Computed values

Compound & Space group & Method & Result \\
\hline
PtZrHf$_{2}$ & P4/mmm, no. 123 & r2SCAN & computed band gap in the presence of spin-orbit coupling 0.00 eV \\
LaSe$_{2}$ & I4/mmm, no. 139 & r²SCAN+rVV10 & Fermi-level DOS projected onto La 5d orbitals (per eV per La atom) 0.023; Fermi-level DOS projected onto La 4f orbitals (per eV per La atom) 0.023; Fermi-level DOS projected onto Se 4p orbitals (per eV per Se atom) 0.19 \\